DFT results

| formula | symmetry | method | remark | result |
|---|---|---|---|---|
| Rb$_{2}$Li$_{2}$CeO$_{4}$ | No. 12 | r2SCAN meta-GGA | - | volume of the conventional unit cell (Z = 2) 275.0 Å³ |
| Mg2HgCdS4 | Pc | r2SCAN+rVV10 | - | unit cell volume 381.4 Å³; number of formula units Z 2 |
| diindium selenide | No. 164 | GGA-PBEsol | - | unit cell volume (3 atoms) 78.75 Å³ |
| magnesite (MgCO3) | R-3c | r2SCAN meta-GGA | - | cell volume (hexagonal axes, 30 atoms) 278.4 Å³; volume per atom 9.280 Å³ |
| K$_{5}$Co$_{2}$F$_{12}$ | No. 12 | r2SCAN+U | - | volume of the conventional unit cell (38 atoms) 602.3 Å³; volume per atom 15.85 Å³ |
| alpha-tricalcium dinitride | - | r2SCAN meta-GGA | - | conventional cell volume 1482 Å³; number of atoms in the cell 80; volume per atom 18.53 Å³ |
| Ga$_{2}$Ti$_{2}$O$_{7}$ | No. 87 | r2SCAN meta-GGA | - | cell volume (Z = 8) 991.8 Å³ |
| gamma-titanium monoaluminide | No. 123 | DFT-LDA | - | unit-cell volume (Z = 1) 30.77 Å³; volume per atom 15.38 Å³ |
| AgScHfS4 | Imma | r2SCAN meta-GGA | - | unit cell volume 612.6 Å³; number of atoms in the cell 28; volume per atom 21.88 Å³ |
| MgPt$_{2}$Si$_{2}$ | No. 12 | HSE06 hybrid DFT | - | conventional cell volume (10 atoms) 164.0 Å³; volume per atom 16.40 Å³ |
| Ag$_{3}$AuCl$_{4}$ | No. 139 | GFN1-xTB (tight binding) | doubtful: it relaxed to a cell whose proportions differ from the given one's by over 8% | unit cell volume 348.0 Å³; number of formula units Z 2 |
| Re$_{2}$Si$_{3}$ | No. 139 | r2SCAN meta-GGA | - | unit cell volume (10 atoms) 129.5 Å³; volume per atom 12.95 Å³ |
| Mo5Ge3 | P63/mcm | HSEsol | - | unit-cell volume (Z = 2) 236.3 Å³ |
| KTaI$_{6}$ | No. 12 | HSE06+D3 | - | unit cell volume 703.3 Å³; number of formula units Z 2 |
| Cd2HgSe3 | Imm2 | GGA-PBE | - | unit cell volume (12 atoms) 362.0 Å³ |
| In4TeSeS2 | P3m1 | rVV10 | - | unit cell volume 243.2 Å³; number of formula units Z 1 |
| Mn5Si3-type Zr$_{5}$Si$_{3}$ | No. 193 | r2SCAN meta-GGA | - | cell volume 308.6 Å³; number of formula units Z 2 |
| silver(I) metaphosphate | No. 12 | DFT-LDA | - | cell volume V 211.2 Å³; number of atoms in the cell 20; volume per atom 10.56 Å³ |
| LuZn4 | I4/mmm | r2SCAN meta-GGA | - | conventional cell volume 170.5 Å³; number of formula units Z 2 |
| Al2NP | P3m1 | PET-OMat-S (machine-learned potential) | - | conventional cell volume 61.00 Å³; number of formula units Z 1 |
| BaZrP$_{2}$ | No. 129 | GGA-PBEsol | - | unit cell volume 221.3 Å³; number of atoms in the cell 8 |
| hexagonal iron monogermanide | - | revPBE | - | unit cell volume 88.14 Å³; number of atoms in the cell 6 |
| InGaS$_{2}$ | No. 187 | PET-OMAD-S+D3(BJ) (machine-learned potential) | - | volume of the conventional unit cell 178.4 Å³; number of formula units Z 2 |
| CaMgAu$_{2}$Si | No. 119 | r2SCAN meta-GGA | - | volume of the conventional unit cell 204.8 Å³; number of formula units Z 2 |
| Cs3AmSb2O6 | P-3m1 | r2SCAN meta-GGA | - | unit-cell volume (12 atoms) 276.6 Å³ |
| InSe | R3m | CHGNet 0.3.0+D3(BJ) (machine-learned potential) | - | cell volume V (hexagonal axes, Z = 6) 349.3 Å³ |
| AgMnF6 | P-1 | HSE06 hybrid DFT | - | cell volume V 109.0 Å³; number of formula units Z 1; volume per atom 13.62 Å³ |
| Ti$_{3}$Te | No. 221 | GGA-PBEsol | - | unit-cell volume (4 atoms) 68.12 Å³ |
| InCdSb | P63mc | rSCAN | - | unit cell volume (6 atoms) 167.9 Å³ |
| Sc$_{2}$Hf$_{5}$Zr$_{5}$ | No. 12 | r2SCAN meta-GGA | - | unit cell volume 553.0 Å³; number of atoms in the cell 24 |
| VSeI | I-4m2 | r2SCAN+rVV10 | - | unit cell volume 624.0 Å³; number of atoms in the cell 24; volume per atom 26.00 Å³ |
| CdTi$_{2}$Mo | No. 123 | GGA-PBEsol | - | conventional cell volume (4 atoms) 67.05 Å³ |